r2SCAN+rVV10 gives TiAuAl intermetallic (space group P63/mmc) a total spin moment per formula unit of 0.00 μB.
r²SCAN gives yttrium manganese germanide (YMn6Ge6) (space group P6/mmm) a total spin moment per formula unit of 0.00 μB.